Calculations on C(O) in Bi2 O3 (space group #14) (reduced coordinates (0.22, 0.05, 0.34), position 4e) with r2SCAN with HSE06 band edges (remark: further charges may be stable) yield a (4+/2-) thermodynamic transition level above the valence band edge of 2.11 eV and a (4+/2-) thermodynamic transition level below the conduction band edge of 1.23 eV.